r2SCAN gives Mg<sub>2</sub>HfO<sub>4</sub> (space group No. 227) a volume of the unit cell (Z = 8) of 636.7 Å³.

r²SCAN+rVV10 predicts that HfSi<sub>2</sub>GeO<sub>8</sub> (space group No. 6) has a volume of the unit cell (12 atoms) of 152.4 Å³.

PET-OMAD-S (machine-learned potential) gives In<sub>2</sub>AlN<sub>2</sub>Sb (space group No. 156) a unit cell volume of 220.5 Å³ and a number of formula units Z of 2.

r2SCAN predicts that SrPdCu (space group No. 62) has a unit cell volume (Z = 4) of 253.4 Å³ and a volume per atom of 21.12 Å³.

PBEsol gives Rh<sub>2</sub>Pd<sub>2</sub>SbAs (space group No. 99) a unit cell volume of 97.18 Å³, a number of formula units Z of 1 and a volume per atom of 16.20 Å³.

r²SCAN+rVV10 gives FrCsTe (space group No. 189) a unit cell volume (Z = 3) of 477.1 Å³.

PBE predicts that Ag<sub>3</sub>In (space group No. 65) has a volume of the unit cell (8 atoms) of 158.0 Å³ and a volume per atom of 19.75 Å³.

PBE+D3(BJ) predicts that MgPb<sub>3</sub>I<sub>8</sub> (space group No. 10) has a unit cell volume of 477.9 Å³, a number of atoms in the cell of 12 and a volume per atom of 39.82 Å³.